Calculated properties

crystal	symmetry	theory	remark	calculated extent of unoccupied surface states into the band gap [eV]	calculated intrusion of filled surface bands into the bulk gap [eV]	calculated part of the energy gap Eg taken up by surface states [eV]
HgCd2Se2S	Cmc21	a search for surface states (r2SCAN+rVV10)	may differ on a face or cut of like energy	0.00	0.00	0.00
monoclinic SrTeO3	P2_1/m	a search for surface states (r2SCAN)	-	0.06	0.00	0.06